DFT results

hexagonal LaCu2(0001)/cubic SrO(100) junction, lattice match 2 | r²SCAN+rVV10 | shortest distance across 2.06 Å | interface dipole 2.82 eV
Pm-3m YMg(100) on Fm-3m BaO(100), fit 2 | r²SCAN+rVV10 | shortest distance across 2.16 Å | interface dipole 2.21 eV
cubic ScPt(110)/cubic Li3NbO4(110) junction | r²SCAN+rVV10 | shortest distance across 1.97 Å | interface dipole 0.678 eV
hexagonal Sc5Ge3(10-10)/orthorhombic AlInN2(100) [wurtzite (11-20)] junction | r²SCAN+rVV10 | shortest distance across 2.01 Å | interface dipole -0.45 eV
cubic MgPd(110)/cubic SiGe(110) junction | r²SCAN+rVV10 | shortest distance across 2.40 Å | interface dipole -0.83 eV
Fm-3m HfN(100) on Fm-3m Li2Se(110) | r²SCAN+rVV10 | shortest distance across 2.09 Å | interface dipole -0.570 eV
orthorhombic Y3Ge4(001)/hexagonal MnTe(0001) junction | r²SCAN+rVV10 | shortest distance across 3.13 Å | interface dipole -1.57 eV
Pnma ZrGe(010) on Fm-3m GeTe(110) | r²SCAN+rVV10 | shortest distance across 2.55 Å | interface dipole -1.02 eV
cubic SmRh(110)/cubic GaAs(110) junction | r²SCAN+rVV10 | shortest distance across 2.43 Å | interface dipole -1.01 eV
orthorhombic PtSi(011)/tetragonal AgAlTe2(110) junction | r²SCAN+rVV10 | shortest distance across 2.45 Å | interface dipole 0.39 eV
cubic Ca(111)/monoclinic Lu2Si2O7(110) junction | r²SCAN+rVV10 | shortest distance across 2.29 Å | interface dipole 0.569 eV
hexagonal Nb2GaC(10-10)/tetragonal SnO2(110) junction | r²SCAN+rVV10 | shortest distance across 1.99 Å | interface dipole -1.77 eV
I41md NbP(101) on Fd-3m ZnAl2O4(110) | r²SCAN+rVV10 | shortest distance across 1.95 Å | interface dipole -0.48 eV
Pnnm CrB4(101) on Pm-3m SrMnO3(100) | r²SCAN+rVV10 | shortest distance across 1.40 Å | interface dipole -1.31 eV
TaN(11-20) (P-62m)/cubic ErAs(100) junction | r²SCAN+rVV10 | shortest distance across 2.47 Å
Im-3m Fe(110) on F-43m LiZnN(110) | r²SCAN+rVV10 | shortest distance across 1.89 Å | interface dipole 2.60 eV
orthorhombic AuSn4(001)/orthorhombic ScAlN2(100) [wurtzite (11-20)] junction | r²SCAN+rVV10 | shortest distance across 2.15 Å | interface dipole 2.12 eV
cubic VN(100)/rhombohedral GeSb2Te4(0001) junction | r²SCAN+rVV10 | shortest distance across 3.08 Å
P6/mmm VB2(10-12) on F-43m ScNiBi(110) | r²SCAN+rVV10 | shortest distance across 2.00 Å | interface dipole -0.05 eV
cubic ScSe(100)/orthorhombic BaSiN2(010) junction | r²SCAN+rVV10 | shortest distance across 3.36 Å | interface dipole 1.60 eV
cubic TbMg(110)/rhombohedral La4Ti3O12(10-14) junction, lattice match 4 | r²SCAN+rVV10 | shortest distance across 2.06 Å | interface dipole 0.962 eV
rhombohedral PdCoO2(01-12)/cubic BP(111)B junction | r²SCAN+rVV10 | shortest distance across 1.41 Å | interface dipole -0.23 eV
I-4 Ni3P(100) on Fm-3m SnF3(100) | r²SCAN+rVV10 | shortest distance across 2.00 Å | interface dipole -0.62 eV
hexagonal AuSn(10-11)/tetragonal SnO2(100) junction, lattice match 2 | r²SCAN+rVV10 | shortest distance across 2.11 Å | interface dipole -1.72 eV